Simulation summary

With r2SCAN, we obtain for Be<sub>2</sub>Mg<sub>2</sub>SSe<sub>3</sub> [P3m1] (remark: without LO-TO splitting) a highest Γ-point phonon frequency of 589 cm⁻¹.
Calculations on AuBiCeCaO<sub>6</sub> [P2/m] with PBEsol yield a modulus of elasticity in shear of 33 GPa and a Young modulus of 90 GPa.